DFT results

HSE06 run on SrMg11Ni (P-1) finished: D(E) averaged from about 0.4 eV below to about 0.4 eV above E_F = 0.428 states/eV per atom
r2SCAN+rVV10 run on CdSn2I6 (C2/m) finished: calculated energy gap = 2.3 eV
r2SCAN run on CaAsP (Pm) finished: elastic constant C11 = 94.0 GPa, elastic constant C12 = 37.9 GPa, elastic constant C13 = 29.1 GPa, elastic constant C22 = 137 GPa, elastic constant C23 = 33.2 GPa, elastic constant C33 = 82.9 GPa
r2SCAN run on PbZn(SO₄)₂ (R-3) finished: V_zz(Pb) = 6.76 ×10²¹ V/m², (V_xx − V_yy)/V_zz at the Pb site = 0.00, V_zz(Zn) = -0.88 ×10²¹ V/m², (V_xx − V_yy)/V_zz at the Zn site = 0.00, size of the Zn NMR quadrupolar coupling C_Q = 2.60 MHz, frequency of the uppermost Zn NQR line = 0.781 MHz
HSE06 run on C14H9Cl2NO (P21) finished: calculated smallest direct gap = 4.59 eV, calculated band gap including spin-orbit coupling = 4.57 eV
r2SCAN run on Mg₂HfAl₅ (I4/mmm) finished: V_zz(Mg) = -0.13 ×10²¹ V/m², (V_xx − V_yy)/V_zz at the Mg site = 0.00, size of the Mg NMR quadrupolar coupling C_Q = 0.631 MHz, frequency of the uppermost Mg NQR line = 0.189 MHz, V_zz(Hf) = -8.31 ×10²¹ V/m², (V_xx − V_yy)/V_zz at the Hf site = 0.00
r2SCAN run on Ba₃Pt₂ (P-3m1) finished: N(E_F) including spin-orbit coupling = 0.63 per eV per atom
r2SCAN+rVV10 run on Ba₃Ge₄P₆ (P2₁/m) finished: energy spacing of the two uppermost valence bands = 0.23 eV